Simulation summary

crystal & space group & experiment & method & result \\
\hline
EuFeOsP2 & I-4m2 & - & DFT (r2SCAN) & E_above_hull 30 meV atom⁻¹; E_coh 5.12 eV per atom; density of states at the Fermi level 0.50 per eV per atom; γ_bare 5.90 mJ/(mol K²); volumetric mass density 8.86 g/cm³; formation energy per atom including spin-orbit coupling -0.770 eV per atom \\
Ba7Ge6 & Pnma, no. 62 & - & DFT (r2SCAN) & E_above_hull 10 meV atom⁻¹; E_coh 3.58 eV per atom; density of states at the Fermi level 0.59 per eV per atom; γ_bare 17.9 mJ/(mol K²); volumetric mass density 5.06 g/cm³ \\
SrPdAuGe2 & I-4m2, no. 119 & - & DFT (r2SCAN) & E_above_hull 11 meV atom⁻¹; E_coh 4.03 eV per atom; density of states at the Fermi level 0.44 per eV per atom; γ_bare 5.20 mJ/(mol K²); volumetric mass density 8.65 g/cm³; formation energy per atom including spin-orbit coupling -0.621 eV per atom \\
La2Ni4GaSb3 & P-4m2, no. 115 & - & DFT (r2SCAN) & E_above_hull 26 meV atom⁻¹; E_coh 4.45 eV per atom; density of states at the Fermi level 0.47 per eV per atom; γ_bare 11.1 mJ/(mol K²); volumetric mass density 8.13 g/cm³; formation energy per atom including spin-orbit coupling -0.751 eV per atom \\
Ba3Ag5 & Cmcm, no. 63 & - & DFT (r2SCAN) & E_above_hull 5 meV atom⁻¹; E_coh 2.84 eV per atom; density of states at the Fermi level 0.45 per eV per atom; γ_bare 8.40 mJ/(mol K²); volumetric mass density 6.27 g/cm³ \\
Mg2Pd4Zn3 & C2/m, no. 12 & - & DFT (r2SCAN) & E_above_hull 36 meV atom⁻¹; E_coh 3.27 eV per atom; density of states at the Fermi level 0.27 per eV per atom; γ_bare 5.67 mJ/(mol K²); volumetric mass density 8.40 g/cm³ \\
HfIr6Si4 & P-6m2, no. 187 & - & DFT (r2SCAN) & E_above_hull 23 meV atom⁻¹; E_coh 6.96 eV per atom; density of states at the Fermi level 0.41 per eV per atom; γ_bare 10.7 mJ/(mol K²); volumetric mass density 15.18 g/cm³; formation energy per atom including spin-orbit coupling -0.774 eV per atom \\
La2YInN & P4/mmm, no. 123 & - & r2SCAN+rVV10 & E_above_hull 38 meV atom⁻¹; E_coh 5.13 eV per atom; density of states at the Fermi level 0.42 per eV per atom; γ_bare 5.00 mJ/(mol K²); volumetric mass density 6.50 g/cm³ \\
Sn2Se2S & Cmc21 & - & r2SCAN+rVV10 & E_above_hull 124 meV atom⁻¹; E_coh 3.44 eV per atom; density of states at the Fermi level 0.46 per eV per atom; γ_bare 5.40 mJ/(mol K²); volumetric mass density 5.71 g/cm³; formation energy per atom including spin-orbit coupling -0.350 eV per atom \\
LaAu5 & P6/mmm, no. 191 & - & DFT (r2SCAN) & E_above_hull 66 meV atom⁻¹; E_coh 4.00 eV per atom; density of states at the Fermi level 0.42 per eV per atom; γ_bare 5.88 mJ/(mol K²); volumetric mass density 14.74 g/cm³; formation energy per atom including spin-orbit coupling -0.511 eV per atom \\
La2Cu4AgSn3 & P-4m2, no. 115 & - & DFT (r2SCAN) & E_above_hull 25 meV atom⁻¹; E_coh 4.05 eV per atom; density of states at the Fermi level 0.37 per eV per atom; γ_bare 8.7 mJ/(mol K²); volumetric mass density 7.88 g/cm³; formation energy per atom including spin-orbit coupling -0.443 eV per atom \\
Ce8Re13B12 & R-3m, no. 166 & - & DFT (r2SCAN) & E_above_hull 0.0 meV atom⁻¹; E_coh 6.61 eV per atom; density of states at the Fermi level 0.86 per eV per atom; γ_bare 67.0 mJ/(mol K²); volumetric mass density 12.9 g/cm³; formation energy per atom including spin-orbit coupling -0.413 eV per atom \\
MgZrIn6 & P4/mmm, no. 123 & - & DFT (r2SCAN) & E_above_hull 59 meV atom⁻¹; E_coh 2.88 eV per atom; density of states at the Fermi level 0.43 per eV per atom; γ_bare 8.16 mJ/(mol K²); volumetric mass density 7.26 g/cm³ \\
BaSr2PdO5 & Immm, no. 71 & - & DFT (r2SCAN) & E_above_hull 28 meV atom⁻¹; E_coh 4.91 eV per atom; density of states at the Fermi level 0.12 per eV per atom; γ_bare 2.43 mJ/(mol K²); volumetric mass density 6.03 g/cm³ \\
CaLaCo4P4 & P4/mmm & - & DFT (r2SCAN) & E_above_hull 1 meV atom⁻¹; E_coh 4.78 eV per atom; density of states at the Fermi level 0.50 per eV per atom; γ_bare 11.7 mJ/(mol K²); volumetric mass density 5.96 g/cm³ \\
YPdZn & P-62m, no. 189 & - & DFT (r2SCAN) & E_above_hull 13 meV atom⁻¹; E_coh 3.99 eV per atom; density of states at the Fermi level 0.73 per eV per atom; γ_bare 5.19 mJ/(mol K²); volumetric mass density 7.40 g/cm³ \\
HfCoPt2 & P4/mmm, no. 123 & - & DFT (r2SCAN) & E_above_hull 22 meV atom⁻¹; E_coh 6.47 eV per atom; density of states at the Fermi level 0.24 per eV per atom; γ_bare 2.20 mJ/(mol K²); volumetric mass density 17.21 g/cm³; formation energy per atom including spin-orbit coupling -0.850 eV per atom \\
La3CoIn & Pm-3m, no. 221 & - & DFT (r2SCAN) & E_above_hull 38 meV atom⁻¹; E_coh 4.08 eV per atom; density of states at the Fermi level 0.82 per eV per atom; γ_bare 9.65 mJ/(mol K²); volumetric mass density 6.58 g/cm³ \\
Mg3In & P63/mmc, no. 194 & - & DFT (r2SCAN) & E_above_hull 0.0 meV atom⁻¹; E_coh 1.99 eV per atom; density of states at the Fermi level 0.43 per eV per atom; γ_bare 4.04 mJ/(mol K²); volumetric mass density 3.51 g/cm³ \\
Hf2TiNbO & P4/mmm, no. 123 & - & DFT (r2SCAN) & E_above_hull 93 meV atom⁻¹; E_coh 6.45 eV per atom; density of states at the Fermi level 0.73 per eV per atom; γ_bare 8.65 mJ/(mol K²); volumetric mass density 10.37 g/cm³; formation energy per atom including spin-orbit coupling -1.114 eV per atom \\
Ca2ScHfSb4 & P2/m, no. 10 & - & r2SCAN+rVV10 & E_above_hull 19 meV atom⁻¹; E_coh 4.31 eV per atom; density of states at the Fermi level 0.26 per eV per atom; γ_bare 4.88 mJ/(mol K²); volumetric mass density 5.87 g/cm³; formation energy per atom including spin-orbit coupling -0.998 eV per atom \\
NbS2 & R3m & NbS2 (phase not stated): cohesive energy = 5.68 eV per atom, Sommerfeld coefficient = 10.71 mJ/(mol K²); NbS2 (rhombohedral, R3m): density = 4.4 g/cm³ (298 K) & r2SCAN+rVV10 & E_above_hull 28 meV atom⁻¹; E_coh 5.51 eV per atom; density of states at the Fermi level 0.51 per eV per atom; γ_bare 3.57 mJ/(mol K²); volumetric mass density 4.43 g/cm³ \\
V3GeCN & P-3m1, no. 164 & - & DFT (r2SCAN) & E_above_hull 74 meV atom⁻¹; E_coh 5.78 eV per atom; density of states at the Fermi level 0.59 per eV per atom; γ_bare 8.40 mJ/(mol K²); volumetric mass density 6.37 g/cm³ \\
CsCuCmS3 & Cmcm, no. 63 & - & r2SCAN+rVV10 & E_above_hull 27 meV atom⁻¹; E_coh 4.51 eV per atom; density of states at the Fermi level 0.51 per eV per atom; γ_bare 1.46 ×10⁻⁴ k_B/K per atom; volumetric mass density 5.68 g/cm³; net magnetic moment 6 μB per formula unit \\